Simulation summary

With r²SCAN+rVV10, we obtain for tetragonal Bi$_{4}$Br$_{2}$O$_{9}$Po$_{2}$ [P4mm] an average Bader volume of Bi of 18.1 Å³, an average Bader volume of Po of 18.5 Å³, an average Bader volume of O of 12.6 Å³ and an average Bader volume of Br of 33.4 Å³.
Calculations on orthorhombic Ce$_{2}$O$_{4}$SiTe [Pbcm] with r²SCAN+U yield an average Bader volume of Ce of 18.4 Å³, an average Bader volume of Si of 2.8 Å³, an average Bader volume of O of 13.8 Å³ and an average Bader volume of Te of 37.2 Å³.
With r2SCAN, we obtain for EuThF6 [Cmme] an average Bader volume of Eu of 19.4 Å³, an average Bader volume of Th of 16.7 Å³ and an average Bader volume of F of 15.5 Å³.
With r2SCAN, we obtain for LaYAu2 [Amm2] an average Bader volume of La of 22.4 Å³, an average Bader volume of Y of 17.1 Å³ and an average Bader volume of Au of 31.8 Å³.
Calculations on orthorhombic CuMg$_{3}$Rh [Cmcm] with r2SCAN yield an average Bader volume of Mg of 6.8 Å³, an average Bader volume of Rh of 35.8 Å³ and an average Bader volume of Cu of 25.0 Å³.
Calculations on triclinic C$_{11}$H$_{10}$ClNO$_{2}$S [P$\bar{1}$] with r²SCAN+rVV10 yield an average Bader volume of C of 9.8 Å³, an average Bader volume of H of 6.2 Å³, an average Bader volume of O of 16.3 Å³, an average Bader volume of N of 21.3 Å³, an average Bader volume of S of 23.1 Å³ and an average Bader volume of Cl of 28.9 Å³.
With r²SCAN+U, we obtain for tetragonal CoGeO$_{4}$Zn [P4$_{1}$22] an average Bader volume of Zn of 10.7 Å³, an average Bader volume of Co of 8.9 Å³, an average Bader volume of Ge of 6.1 Å³ and an average Bader volume of O of 11.7 Å³.
With r2SCAN, we obtain for K2ZnGeF6 [R-3] an average Bader volume of K of 19.0 Å³, an average Bader volume of Zn of 8.4 Å³, an average Bader volume of Ge of 13.3 Å³ and an average Bader volume of F of 14.8 Å³.
With r2SCAN, we obtain for tetragonal Al$_{3}$Co$_{2}$Mg [P4/mmm] an average Bader volume of Mg of 6.6 Å³, an average Bader volume of Co of 20.0 Å³ and an average Bader volume of Al of 12.0 Å³.
With r2SCAN, we obtain for monoclinic MnNi$_{3}$ [C2/m] an average Bader volume of Mn of 10.5 Å³ and an average Bader volume of Ni of 11.6 Å³.
With r2SCAN, we obtain for NbRu2P12 [C2/c] an average Bader volume of Nb of 13.7 Å³, an average Bader volume of Ru of 14.7 Å³ and an average Bader volume of P of 15.9 Å³.
With r2SCAN, we obtain for cubic CoGeRuSc [F$\bar{4}$3m] an average Bader volume of Sc of 9.2 Å³, an average Bader volume of Co of 13.3 Å³, an average Bader volume of Ru of 17.7 Å³ and an average Bader volume of Ge of 14.7 Å³.
With r2SCAN, we obtain for orthorhombic B$_{3}$Fe$_{4}$ [Pnma] an average Bader volume of Fe of 9.2 Å³ and an average Bader volume of B of 7.8 Å³.
With r²SCAN+rVV10, we obtain for PbTe [P63/mmc] an average Bader volume of Pb of 27.7 Å³ and an average Bader volume of Te of 41.6 Å³.
With r²SCAN+rVV10, we obtain for trigonal AgGaP$_{2}$Se$_{6}$ [P$\bar{3}$1c] an average Bader volume of Ag of 19.3 Å³, an average Bader volume of Ga of 12.6 Å³, an average Bader volume of P of 15.2 Å³ and an average Bader volume of Se of 28.9 Å³.
With r2SCAN, we obtain for Hf5Fe4Pt [P4/mmm] an average Bader volume of Hf of 13.9 Å³, an average Bader volume of Fe of 17.3 Å³ and an average Bader volume of Pt of 22.4 Å³.
Calculations on tetragonal BaCaCuSr$_{2}$ [P4/mmm] with r2SCAN yield an average Bader volume of Ba of 52.8 Å³, an average Bader volume of Sr of 33.2 Å³, an average Bader volume of Ca of 38.9 Å³ and an average Bader volume of Cu of 62.1 Å³.
Calculations on monoclinic BaCa$_{2}$Sr$_{8}$ [C2/m] with r2SCAN yield an average Bader volume of Ba of 54.9 Å³, an average Bader volume of Sr of 50.3 Å³ and an average Bader volume of Ca of 81.5 Å³.
Calculations on orthorhombic Ag$_{7}$Al$_{2}$Zn$_{2}$ [Imm2] with r2SCAN yield an average Bader volume of Ag of 19.1 Å³, an average Bader volume of Zn of 13.6 Å³ and an average Bader volume of Al of 10.3 Å³.
Calculations on monoclinic F$_{9}$Mo$_{2}$O$_{2}$Rb [P2/c] with r²SCAN+rVV10 yield an average Bader volume of Rb of 23.9 Å³, an average Bader volume of Mo of 8.4 Å³, an average Bader volume of O of 16.0 Å³ and an average Bader volume of F of 14.2 Å³.
With r²SCAN+rVV10, we obtain for tetragonal Ag$_{2}$BaRbTe$_{4}$ [I4mm] an average Bader volume of Rb of 27.8 Å³, an average Bader volume of Ag of 21.5 Å³, an average Bader volume of Ba of 27.0 Å³ and an average Bader volume of Te of 39.0 Å³.
Calculations on monoclinic Ag$_{2}$Cu$_{4}$Sr$_{3}$ [C2/m] with r2SCAN yield an average Bader volume of Sr of 20.1 Å³, an average Bader volume of Cu of 23.5 Å³ and an average Bader volume of Ag of 29.1 Å³.
Calculations on tetragonal AsMnPdPt$_{4}$ [P4/mmm] with r2SCAN yield an average Bader volume of Mn of 10.0 Å³, an average Bader volume of Pd of 15.1 Å³, an average Bader volume of Pt of 18.1 Å³ and an average Bader volume of As of 12.6 Å³.
With r²SCAN+U, we obtain for orthorhombic MgNiO$_{6}$Pt$_{2}$ [Cmmm] an average Bader volume of Mg of 4.9 Å³, an average Bader volume of Ni of 10.9 Å³, an average Bader volume of Pt of 12.8 Å³ and an average Bader volume of O of 10.7 Å³.